First-principles data

crystal & space group & system & method & mean-field Néel temperature from the magnetic force theorem [K] \\
\hline
rhombohedral Cu1 La1 O6 Tc2 & R32 & transition: Néel & PBE force theorem, mean field & 913 \\